{"formula": "V2PaCeO8", "sg": "C2, monoclinic", "xc": "r²SCAN+U", "average volume per atom [Å³ per atom]": 12}
{"formula": "CdHg3SeTe3", "sg": "Pmm2, orthorhombic", "xc": "optB88-vdW", "average volume per atom [Å³ per atom]": 36}